Calculated properties

Crystal, Space group, Method, Shear modulus G [GPa], Young's modulus (Y) [GPa], Poisson's ratio σ, Crystal density [g/cm³], Bulk modulus −V(∂P/∂V) [GPa], Ranganathan–Ostoja-Starzewski anisotropy index
Y4Cu3Ag, "Pmmm, orthorhombic", DFT-r2SCAN, 35.0, 90.7, 0.30, 6.30, 74.3, 0.01